Simulation summary

PET-OMAD-S (machine-learned potential) predicts that AuZn2Pb (space group P4/mmm) has a unit cell volume (Z = 1) of 76.39 Å³. LDA predicts that Mg4AlSn (space group P4/mmm) has a unit cell volume (6 atoms) of 146.2 Å³. GGA-PBE gives half-Heusler BiNiLu a unit cell volume of 264.6 Å³, a number of formula units Z of 4 and a volume per atom of 22.05 Å³. PET-OMat-S (machine-learned potential) gives monoclinic Co-Pt-Ni compound CoPt3Ni2 (space group P2/m) a unit cell volume (12 atoms) of 160.3 Å³. r²SCAN gives tetragonal Co-Ni compound CoNi5 (space group P4/mmm) a unit cell volume (6 atoms) of 63.30 Å³. MACE-MPA-0 (machine-learned potential) gives rhombohedral ordered Cd0.5Zn0.5O (space group R3m) a unit cell volume (hexagonal axes, 12 atoms) of 174.8 Å³. PET-OMat-S (machine-learned potential) predicts that tetragonal Li2GeN2 (space group I4/mmm) has a unit cell volume (10 atoms) of 148.8 Å³. PET-OMat-S (machine-learned potential) predicts that rock-salt HfC (space group Fm-3m) has a unit cell volume (8 atoms) of 100.2 Å³. MS-PBEl gives rhombohedral tantalum tungsten boride (TaW2B6) (space group R-3m) a unit cell volume (hexagonal axes, Z = 3) of 241.0 Å³. HSE gives orthorhombic yttrium silver silicide (Y2AgSi) (space group Amm2) a unit cell volume of 191.3 Å³ and a number of atoms in the cell of 8. r²SCAN predicts that Pt2ZrS4 (space group I41/a) has a unit cell volume of 508.2 Å³ and a number of atoms in the cell of 28. HSE gives tetragonal ordered Cd0.25Hg0.25Zn0.5Se (space group P-42m) a unit cell volume of 208.3 Å³ and a number of atoms in the cell of 8.